Simulation summary

At the HSEsol level, Al4NAs3 in Amm2 shows an atomic volume of 18.8 Å^3/atom.
According to r²SCAN, La6TeO12 in R-3, no. 148 has an atomic volume of 16.2 Å^3/atom.